Calculated properties

Formula; Method; 3d-projected electron count per Cr site in the occupied bands; VBM-referenced center of mass of the occupied Cr 3d partial DOS [eV]; 2p-projected electron count per O site in the occupied bands; VBM-referenced center of mass of the occupied O 2p partial DOS [eV]
Ruddlesden–Popper Sr4Cr3O10; r2SCAN+U; 4.0; -3.54; 5.1; -3.00